First-principles data

1. C10H10N2 [#43]: r2SCAN+rVV10 shifted to the HSE06 gap n(0) 1.84, electronic contribution to the dielectric constant 3.38, RI at 589 nm 1.91, Δn(λ → ∞) 0.557, birefringence value (Δn) at λ = 589 nm 0.660, constringence 16
2. C2H18F6N8O2Si [#2]: r2SCAN+rVV10 abs(C_Q) for O 8.62 MHz, highest O NQR frequency 2.35 MHz
3. Al2Pt5Zn [#65]: r2SCAN meta-GGA ΔE_f -0.8 eV per atom
4. Th(C2O4)2·4H2O [C2/c]: r2SCAN+rVV10 Bader volume averaged over Th sites 16.5 Å³, Bader volume averaged over H sites 1.8 Å³, Bader volume averaged over C sites 5.3 Å³, Bader volume averaged over O sites 16.3 Å³
5. Cs2H5KOZr [#107]: r2SCAN meta-GGA (remark: without LO-TO splitting) highest-frequency Γ mode without LO–TO splitting 1460 cm^-1
6. CoF6Ga [#148]: CHGNet 0.3.0 (machine-learned potential) lowest zone-centre optic mode frequency (negative when imaginary) 98.74 cm^-1
7. NaLiCoCl4 [C2]: r2SCAN+U+rVV10 calculated band-gap energy 3.4 eV
8. Sc2Mg2Cu2AgZn [P-4m2]: r2SCAN meta-GGA plasma energy ħω_p 4.92 eV, RMS Fermi velocity 5.20 ×10⁵ m/s, resistivity–mean free path product (ρλ) 11.5 ×10⁻¹⁶ Ω m², ω_p,min 4.89 eV, ħω_p (max) 4.93 eV, resistivity × MFP along the best axis 11.3 ×10⁻¹⁶ Ω m²
9. amorphous Al2O3-Li2O-SrO (31.9 mol% SrO and 16.8 mol% Li2O, balance Al2O3): r2SCAN+rVV10 (remark: a learned potential made the glass) mean Born charge of Al 2.54 e, mean Born charge of Li 1.02 e, mean Born charge of O -1.83 e, mean Born charge of Sr 2.41 e
10. CS3Zr6 [#14]: r2SCAN meta-GGA DOS(E_F) 0.55 per eV per atom
11. Ba2PbB6O12 [R-3c], at 300 K: r2SCAN meta-GGA 100 × F_cubic/F_harmonic at classical thermal displacements 13
12. AgInZn2 [#8]: r2SCAN meta-GGA V_zz(Ag) -7.15 ×10²¹ V/m², silver electric field gradient (EFG) asymmetry parameter 0.08, V_zz(In) -15.0 ×10²¹ V/m², indium electric field gradient (EFG) asymmetry parameter 0.02, abs(C_Q) for In 280 MHz, highest In NQR frequency 46.7 MHz
13. CsS3Ta [#36]: evGW0 from r2SCAN evGW0 direct band gap 1.73 eV
14. Sr0.5Ca0.5SnO3/KTa0.5Nb0.5O3, (001) orientation, at the in-plane lattice constant of SrTiO3: a dielectric-dependent hybrid + SOC (remark: this method failed a lab check: barrier for electrons) conduction band lineup (KTa0.5Nb0.5O3 measured from Sr0.5Ca0.5SnO3) -1.107 eV
15. AgBr2Se6 [#2], (100) slab: r2SCAN meta-GGA surface energy σ 0.1 J/m2
16. CoGe4 [#139]: r2SCAN meta-GGA stiffness coefficient c11 168 GPa, stiffness coefficient c33 263 GPa, stiffness coefficient c44 67.1 GPa
17. RbNa2Bi [Fm-3m]: r2SCAN+rVV10 theoretical density 4.52 g/cm3, formation energy with respect to competing phases -5 meV atom⁻¹, atomisation energy per atom 1.92 eV per atom
18. half-Heusler titanium nickel stannide: BLYP ΔE_f -0.5 eV per atom
19. zircon-type yttrium orthoarsenate [#141], arsenic vacancy: r2SCAN with HSE06 band edges (remark: further charges may be stable) trap level E_t − E_v (1+/0) 3.06 eV, donor ionization energy (1+/0) 3.06 eV, acceptor ionization energy (0/1−) 3.39 eV, trap depth E_c − E_t (0/1−) 2.72 eV, trap level E_t − E_v (1−/3−) 3.98 eV, trap depth E_c − E_t (1−/3−) 2.14 eV
20. GaN2PdTi6 [#225]: r2SCAN meta-GGA unscreened plasma energy of the conduction electrons 2.32 eV, lowest plasmon excitation energy 14.51 eV, solar energy absorption of an opaque layer 46 %, visible transmittance T_vis at a film thickness of 10 nm 17 %, average imaginary part of the interband relative permittivity (800–2500 nm) 29
21. CrF6GeMn [#9]: r2SCAN+U G 9.1 GPa, Young's modulus of elasticity 22.6 GPa, Poisson coefficient 0.25, theoretical density 3.48 g/cm3, B 14.1 GPa, elastic anisotropy (universal index) 1.5
22. Li3Pu2S6Ti [#12]: r2SCAN meta-GGA saturation magnetisation μ_0M_s 0.54 T
23. Cr5Se2Te6 [#12]: r2SCAN meta-GGA saturation magnetisation μ_0M_s 0.52 T, spin polarization ratio at the Fermi level 57 %
24. K6Si2O7 [P21/c], interstitial H, in the growth that favours it most: r2SCAN with HSE06 band edges defect formation energy ΔH_D,q (q = +1, E_F = E_V) -1.31 eV, defect formation energy ΔH_D,q (q = 0, E_F = E_V) 2.88 eV, defect formation energy ΔH_D,q (q = -1, E_F = E_V) 5.46 eV
25. CNTiV [#160], neutral carbon vacancy (next to 6 V), 32-atom cell: vdW-DF3-opt1 average DOS within approximately ±0.4 eV of the Fermi level 0.458 states/eV per atom
26. amorphous HfO2-Sc2O3-TiO2 (16.3 mol% TiO2 and 8.7 mol% Sc2O3, balance HfO2): r2SCAN+rVV10 (remark: a learned potential made the glass) isochoric specific heat capacity from harmonic phonons at 100 K 0.130 J/(g K), isochoric specific heat capacity from harmonic phonons at 150 K 0.199 J/(g K), isochoric specific heat capacity from harmonic phonons at 200 K 0.254 J/(g K), isochoric specific heat capacity from harmonic phonons at 250 K 0.295 J/(g K), isochoric specific heat capacity from harmonic phonons at room temperature 0.325 J/(g K), isochoric specific heat capacity from harmonic phonons at 400 K 0.364 J/(g K)
27. Zr6RhIn [R-3]: r2SCAN meta-GGA volume-normalised absorption cross-section of a small spherical particle in water over 400–700 nm 15 μm²/μm³, volume-normalised absorption cross-section of a small spherical particle in water over 700–1350 nm 4.0 μm²/μm³
28. Pd9NiSn2 [P4/mmm], Pb substituting for Sn, 1 in 4: r2SCAN meta-GGA (remark: doubtful: it includes the strain energy of another functional's geometry) substitutional energy 0.6 eV
29. anhydrous calcium tartrate (C4H4CaO6) [#15], hydrogen vacancy, site 8f at 0.23 0.22 0.89: HSE06 hybrid DFT trap level E_t − E_v (1+/0) 2.60 eV, donor ionization energy (1+/0) 3.71 eV, acceptor ionization energy (0/1−) 3.76 eV, trap depth E_c − E_t (0/1−) 2.55 eV
30. N3Sc10Sn4 [#139]: r2SCAN meta-GGA real part of the dielectric function at 633 nm 3.9, imaginary part of the dielectric function at 633 nm 13
31. La2SrZn6 [#191]: r2SCAN meta-GGA plasma energy ħω_p 3.49 eV, RMS Fermi velocity 3.50 ×10⁵ m/s, resistivity–mean free path product (ρλ) 16.2 ×10⁻¹⁶ Ω m², ω_p,min 3.04 eV, ħω_p (max) 4.23 eV, resistivity × MFP along the best axis 11.1 ×10⁻¹⁶ Ω m²
32. Ir3Ru3W2 [#6]: r2SCAN+SOC average DOS within approximately ±0.4 eV of the Fermi level 0.513 states/eV per atom